Computed values

PBEsol predicts that GaOPSr [No. 156] has a cell volume V of 77.29 Å³ and a number of formula units Z of 1. r2SCAN predicts that In7Si2 [No. 123] has a cell volume V (9 atoms) of 218.8 Å³. mBEEF predicts that Ge3Ni4Ti [No. 229] has a cell volume V (16 atoms) of 197.3 Å³. r²SCAN+rVV10 predicts that BF3KO [No. 2] has a cell volume V (Z = 2) of 168.7 Å³ and a volume per atom of 14.06 Å³. HSE06 gives In2N4SiZn [No. 121] a cell volume V (Z = 2) of 203.2 Å³. r2SCAN predicts that IrTi [No. 51] has a cell volume V (Z = 6) of 178.6 Å³ and a volume per atom of 14.88 Å³. PBE gives fluorite-type CoSi2 [Fm-3m] a cell volume V (12 atoms) of 153.7 Å³. PBEsol predicts that O4SiW [No. 119] has a cell volume V (Z = 2) of 128.9 Å³. r²SCAN+rVV10 gives Bi2FeTe5Zn [No. 8] a cell volume V (144 atoms) of 4559 Å³. rev-vdW-DF2 gives ReSSe [No. 160] a cell volume V (hexagonal axes) of 169.0 Å³ and a number of atoms in the cell of 9. r2SCAN gives Al3Ba2FeO8 [No. 143] a cell volume V (Z = 1) of 213.8 Å³. MACE-MPA-0 (machine-learned potential) predicts that CrPV [No. 189] has a cell volume V (9 atoms) of 105.8 Å³. SOGGA gives F5GaPb [No. 15] a cell volume V (Z = 4) of 446.1 Å³ and a volume per atom of 15.93 Å³. r²SCAN+rVV10 predicts that CuGaGeTe4 [No. 82] has a cell volume V of 405.0 Å³ and a number of atoms in the cell of 14. r2SCAN predicts that Ta5SnSi2 [Fmmm] has a cell volume V (64 atoms) of 1075 Å³. r2SCAN predicts that Cd2SSe3Zn2 [No. 156] has a cell volume V (8 atoms) of 198.9 Å³.